WIr₂Co in Ama2
functional: DFT-LDA
remark: doubtful: it includes the strain energy of another functional's geometry
energy per atom referenced to the Amm2 structure: 0.75 meV atom⁻¹